Computed values

- orthorhombic Cu2InVS4 in Ama2: r²SCAN electron occupation of the 3d subshell per copper atom 9.6, barycentre of the filled part of the Cu 3d band referenced to the valence band edge E_v -2.38 eV, electron occupation of the 5s subshell per indium atom 1.9, barycentre of the filled part of the In 5s band referenced to the valence band edge E_v -2.88 eV, electron occupation of the 5p subshell per indium atom 0.9, electron occupation of the 3d subshell per vanadium atom 3.9
- Ba2Ag4InGe3 in P-4m2: r²SCAN electron occupation of the 5p subshell per indium atom 2.3, barycentre of the filled part of the In 5p band referenced to the Fermi energy -2.65 eV, electron occupation of the 4s subshell per germanium atom 1.7, barycentre of the filled part of the Ge 4s band referenced to the Fermi energy -8.17 eV, electron occupation of the 4p subshell per germanium atom 3.4, barycentre of the filled part of the Ge 4p band referenced to the Fermi energy -2.19 eV
- tetragonal FeAlO4 in I41md: r²SCAN+U electron occupation of the 3d subshell per iron atom 5.6, barycentre of the filled part of the Fe 3d band referenced to the Fermi energy -5.67 eV, electron occupation of the 3p subshell per aluminum atom 0.6, barycentre of the filled part of the Al 3p band referenced to the Fermi energy -4.47 eV, electron occupation of the 2p subshell per oxygen atom 4.9, barycentre of the filled part of the O 2p band referenced to the Fermi energy -3.15 eV
- triclinic C26H27NO4 in P1: r²SCAN+rVV10 electron occupation of the 2p subshell per nitrogen atom 3.4, barycentre of the filled part of the N 2p band referenced to the valence band edge E_v -3.87 eV
- hexagonal ScZnGa in P-6m2: r²SCAN electron occupation of the 4p subshell per gallium atom 3.0, barycentre of the filled part of the Ga 4p band referenced to the Fermi energy -2.80 eV
- Ca2LaIrO6 in P21/c: r²SCAN electron occupation of the 5d subshell per lanthanum atom 1.3, barycentre of the filled part of the La 5d band referenced to the Fermi energy -3.94 eV, electron occupation of the 4f subshell per lanthanum atom 0.3, barycentre of the filled part of the La 4f band referenced to the Fermi energy -2.80 eV, electron occupation of the 5d subshell per iridium atom 6.3, barycentre of the filled part of the Ir 5d band referenced to the Fermi energy -4.52 eV
- monoclinic Au6Al2Sn in C2/m: r²SCAN electron occupation of the 5p subshell per tin atom 2.8, barycentre of the filled part of the Sn 5p band referenced to the Fermi energy -3.86 eV
- tetragonal ZnIn2Te4 in P-42m: r²SCAN+rVV10 electron occupation of the 3d subshell per zinc atom 10, barycentre of the filled part of the Zn 3d band referenced to the valence band edge E_v -6.75 eV, electron occupation of the 5s subshell per indium atom 1.1, barycentre of the filled part of the In 5s band referenced to the valence band edge E_v -5.88 eV, electron occupation of the 5p subshell per indium atom 1.7, electron occupation of the 5s subshell per tellurium atom 1.8
- monoclinic Cs2Cd3I8 in Cm: r²SCAN+rVV10 electron occupation of the 5p subshell per cesium atom 6.0, barycentre of the filled part of the Cs 5p band referenced to the valence band edge E_v -7.19 eV, electron occupation of the 4d subshell per cadmium atom 10, barycentre of the filled part of the Cd 4d band referenced to the valence band edge E_v -7.72 eV, electron occupation of the 5p subshell per iodine atom 5.6, barycentre of the filled part of the I 5p band referenced to the valence band edge E_v -1.18 eV
- rhombohedral Ce2SBr2 in R-3m: r²SCAN+rVV10 electron occupation of the 5d subshell per cerium atom 2.0, electron occupation of the 4f subshell per cerium atom 1.2, barycentre of the filled part of the Ce 4f band referenced to the Fermi energy -0.67 eV, electron occupation of the 3p subshell per sulfur atom 4.4, barycentre of the filled part of the S 3p band referenced to the Fermi energy -4.94 eV, electron occupation of the 4p subshell per bromine atom 5.3
- rhombohedral SrCo3(CO3)4 in R3: r²SCAN+U electron occupation of the 3d subshell per cobalt atom 7.2, barycentre of the filled part of the Co 3d band referenced to the valence band edge E_v -2.43 eV, electron occupation of the 2p subshell per carbon atom 1.4, barycentre of the filled part of the C 2p band referenced to the valence band edge E_v -6.71 eV, electron occupation of the 2p subshell per oxygen atom 4.9, barycentre of the filled part of the O 2p band referenced to the valence band edge E_v -3.87 eV
- tetragonal RhIr4 in I4/m: r²SCAN electron occupation of the 4d subshell per rhodium atom 8.2, barycentre of the filled part of the Rh 4d band referenced to the Fermi energy -3.46 eV, electron occupation of the 5d subshell per iridium atom 7.8, barycentre of the filled part of the Ir 5d band referenced to the Fermi energy -3.92 eV
- NbVCrMn in F-43m: r²SCAN electron occupation of the 4d subshell per niobium atom 4.4, barycentre of the filled part of the Nb 4d band referenced to the Fermi energy -2.41 eV, electron occupation of the 3d subshell per vanadium atom 3.8, barycentre of the filled part of the V 3d band referenced to the Fermi energy -1.78 eV, electron occupation of the 3d subshell per chromium atom 5.2, barycentre of the filled part of the Cr 3d band referenced to the Fermi energy -1.71 eV
- triclinic Zr4O5N2 in P1: r²SCAN electron occupation of the 4d subshell per zirconium atom 1.8, barycentre of the filled part of the Zr 4d band referenced to the valence band edge E_v -3.50 eV, electron occupation of the 2p subshell per oxygen atom 4.9, barycentre of the filled part of the O 2p band referenced to the valence band edge E_v -3.33 eV, electron occupation of the 2p subshell per nitrogen atom 4.2, barycentre of the filled part of the N 2p band referenced to the valence band edge E_v -1.60 eV
- monoclinic LaY4As5 in C2/m: r²SCAN+rVV10 electron occupation of the 4p subshell per arsenic atom 4.0, barycentre of the filled part of the As 4p band referenced to the Fermi energy -2.12 eV
- triclinic C22H24N6O12Zn2 in P-1: r²SCAN+rVV10 electron occupation of the 2p subshell per nitrogen atom 3.3, barycentre of the filled part of the N 2p band referenced to the valence band edge E_v -4.58 eV, electron occupation of the 1s subshell per hydrogen atom 0.6, barycentre of the filled part of the H 1s band referenced to the valence band edge E_v -5.79 eV, electron occupation of the 3d subshell per zinc atom 10, barycentre of the filled part of the Zn 3d band referenced to the valence band edge E_v -3.97 eV
- triclinic C14H14CdCl2N2O4 in P-1: r²SCAN+rVV10 electron occupation of the 2p subshell per nitrogen atom 4.1, barycentre of the filled part of the N 2p band referenced to the valence band edge E_v -5.98 eV, electron occupation of the 1s subshell per hydrogen atom 0.6, barycentre of the filled part of the H 1s band referenced to the valence band edge E_v -6.42 eV, electron occupation of the 4d subshell per cadmium atom 10, barycentre of the filled part of the Cd 4d band referenced to the valence band edge E_v -7.40 eV
- orthorhombic FrPa2F11 in Ibam: r²SCAN electron occupation of the 6d subshell per protactinium atom 1.2, barycentre of the filled part of the Pa 6d band referenced to the valence band edge E_v -2.46 eV, electron occupation of the 5f subshell per protactinium atom 1.3, barycentre of the filled part of the Pa 5f band referenced to the valence band edge E_v -1.44 eV, electron occupation of the 2p subshell per fluorine atom 5.4, barycentre of the filled part of the F 2p band referenced to the valence band edge E_v -1.44 eV
- cubic Cs2ZnPdF6 in Fm-3m: r²SCAN electron occupation of the 5p subshell per cesium atom 5.9, barycentre of the filled part of the Cs 5p band referenced to the valence band edge E_v -5.70 eV, electron occupation of the 3d subshell per zinc atom 9.9, barycentre of the filled part of the Zn 3d band referenced to the valence band edge E_v -4.34 eV, electron occupation of the 4d subshell per palladium atom 8.3, barycentre of the filled part of the Pd 4d band referenced to the valence band edge E_v -1.83 eV
- hexagonal Hf3Zr3MnSb2 in P-62m: r²SCAN electron occupation of the 5s subshell per antimony atom 1.4, barycentre of the filled part of the Sb 5s band referenced to the Fermi energy -10.37 eV, electron occupation of the 5p subshell per antimony atom 3.7, barycentre of the filled part of the Sb 5p band referenced to the Fermi energy -3.71 eV
- orthorhombic Tb3Ir2Ge3 in Cmcm: r²SCAN electron occupation of the 4p subshell per germanium atom 2.9, barycentre of the filled part of the Ge 4p band referenced to the Fermi energy -3.13 eV
- monoclinic Ac5Os2O12 in C2/m: r²SCAN electron occupation of the 6d subshell per actinium atom 1.0, barycentre of the filled part of the Ac 6d band referenced to the valence band edge E_v -3.70 eV, electron occupation of the 5f subshell per actinium atom 0.4, barycentre of the filled part of the Ac 5f band referenced to the valence band edge E_v -3.13 eV, electron occupation of the 5d subshell per osmium atom 5.5, barycentre of the filled part of the Os 5d band referenced to the valence band edge E_v -4.61 eV
- trigonal BaAlPbH in P3m1: r²SCAN+rVV10 electron occupation of the 6p subshell per lead atom 3.5, barycentre of the filled part of the Pb 6p band referenced to the valence band edge E_v -1.70 eV, electron occupation of the 1s subshell per hydrogen atom 1.3, barycentre of the filled part of the H 1s band referenced to the valence band edge E_v -4.85 eV
- orthorhombic Sc2Ni4Ga3 in Cmce: r²SCAN electron occupation of the 4p subshell per gallium atom 2.6, barycentre of the filled part of the Ga 4p band referenced to the Fermi energy -3.47 eV